Computed values

crystal & symmetry & method & result \\
\hline
La$_{3}$GeS$_{2}$ & P$\bar{3}$m1 & r2SCAN+rVV10 & real part of the relative permittivity at 633 nm 2.8; imaginary relative permittivity (2nk) at 633 nm 6.6 \\
Sc$_{4}$Pd$_{2}$AuIn & R$\bar{3}$m & r2SCAN meta-GGA & real part of the relative permittivity at 633 nm -0.38; imaginary relative permittivity (2nk) at 633 nm 8.5 \\
LaZrRh$_{2}$ & P4/mmm & r2SCAN meta-GGA & real part of the relative permittivity at 633 nm -2.9; imaginary relative permittivity (2nk) at 633 nm 18 \\
Hf4NbPd3 & P4/mmm & r2SCAN meta-GGA & real part of the relative permittivity at 633 nm -9.8; imaginary relative permittivity (2nk) at 633 nm 11 \\
Ni$_{2}$PtSn$_{6}$ & P$\bar{3}$1m & r2SCAN meta-GGA & real part of the relative permittivity at 633 nm -7.6; imaginary relative permittivity (2nk) at 633 nm 24 \\
PuGa & Immm & r2SCAN meta-GGA & imaginary relative permittivity (2nk) at 633 nm 24 \\
LaYPS & R3m & r2SCAN meta-GGA & real part of the relative permittivity at 633 nm 3.1; imaginary relative permittivity (2nk) at 633 nm 0.81 \\
MgIr$_{7}$ & Fm$\bar{3}$m & r2SCAN meta-GGA & real part of the relative permittivity at 633 nm -22; imaginary relative permittivity (2nk) at 633 nm 30 \\
Co$_{2}$GeS$_{4}$ & Fd$\bar{3}$m & r2SCAN meta-GGA & real part of the relative permittivity at 633 nm 5.0; imaginary relative permittivity (2nk) at 633 nm 12 \\
EuAuGe & Imm2 & r2SCAN meta-GGA & real part of the relative permittivity at 633 nm 9.5; imaginary relative permittivity (2nk) at 633 nm 16 \\
CaSc$_{2}$Pd$_{9}$ & P4/mmm & r2SCAN meta-GGA & real part of the relative permittivity at 633 nm 14; imaginary relative permittivity (2nk) at 633 nm 18 \\
La$_{2}$PdGa$_{3}$Ge$_{4}$ & P$\bar{4}$m2 & r2SCAN meta-GGA & real part of the relative permittivity at 633 nm -2.6; imaginary relative permittivity (2nk) at 633 nm 27 \\